Simulation summary

TM run on Ti2N2Se (P-3m1) finished: unit cell volume (5 atoms) = 64.09 Å³
SevenNet-l3i5 (machine-learned potential) run on Ag3Bi2SbO6 (P-3m1) finished: unit-cell volume (Z = 1) = 190.0 Å³
DFT (r2SCAN) run on CaNi4B (P6/mmm) finished: volume of the unit cell = 146.4 Å³, number of atoms in the cell = 12
DFT-PBEsol run on MgZn5Te6 (P3m1) finished: cell volume = 345.1 Å³, number of atoms in the cell = 12
hybrid DFT (HSE06) run on silicon monoselenide (SiSe) (I4_1/amd) finished: cell volume = 1021 Å³, number of atoms in the cell = 32
hybrid DFT (HSE06) run on BaCu2HfSe4 (I222) finished: cell volume = 440.1 Å³, number of atoms in the cell = 16, volume per atom = 27.51 Å³
DFT (LDA) run on TeSe (C2) finished: cell volume = 322.8 Å³, number of atoms in the cell = 12
DFT (r2SCAN) run on Cd2SeTe (P3m1) finished: cell volume = 128.1 Å³, number of formula units Z = 1, volume per atom = 32.02 Å³
OFR2 run on YMgAl (P-62m) finished: unit cell volume = 205.7 Å³, number of atoms in the cell = 9
rev-vdW-DF2 run on trisilver arsenide (Ag3As) (Pmm2) finished: cell volume = 72.49 Å³, number of formula units Z = 1, volume per atom = 18.12 Å³
r2SCAN+rVV10 run on Na2LiI5 (P-3m1) finished: unit cell volume = 284.9 Å³, number of formula units Z = 1
PET-OMat-S (machine-learned potential) run on titanium monoaluminide (TiAl) (P-6m2) finished: conventional cell volume = 33.24 Å³, number of formula units Z = 1, volume per atom = 16.62 Å³
DFT-PBEsol run on TiSnSb (Fddd) finished: unit-cell volume = 1015 Å³, number of formula units Z = 16
PET-OMat-S (machine-learned potential) run on La3Ti2N3O4 (I-4m2) finished: cell volume V (Z = 2) = 324.1 Å³, volume per atom = 13.50 Å³
r2SCAN+D3(BJ)-ATM run on Rb2InScS4 (P2/m) finished: volume of the unit cell = 196.9 Å³, number of formula units Z = 1
DFT (r2SCAN) run on Ir4Ge3 (I-43d) finished: cell volume V = 469.3 Å³, number of formula units Z = 4
PBEsol+D3 run on Al2AsP (P-4m2) finished: unit cell volume = 86.68 Å³, number of atoms in the cell = 4, volume per atom = 21.67 Å³
DFT (LDA) run on NaCuC2 (P4/mmm) finished: cell volume V (Z = 1) = 64.86 Å³
DFT-PBEsol run on Mn4Pt4BiSb3 (P-43m) finished: unit cell volume = 236.5 Å³, number of formula units Z = 1
DFT (r2SCAN) run on hafnium zirconate (HfZrO4) (P2_1/c) finished: volume of the conventional unit cell (12 atoms) = 152.5 Å³, volume per atom = 12.71 Å³
DFT-PBE run on LaAl2Ge2 (P-3m1) finished: unit cell volume (5 atoms) = 115.2 Å³
MS-PBEl run on CuIrIn4 (P4/mmm) finished: volume of the conventional unit cell = 126.5 Å³, number of atoms in the cell = 6
DFT (r2SCAN) run on Nb2Ru2BiAs (Pm) finished: unit cell volume (24 atoms) = 456.5 Å³, volume per atom = 19.02 Å³
hybrid DFT (HSE06) run on NiZr4N5 (I4/m) finished: cell volume V (20 atoms) = 230.1 Å³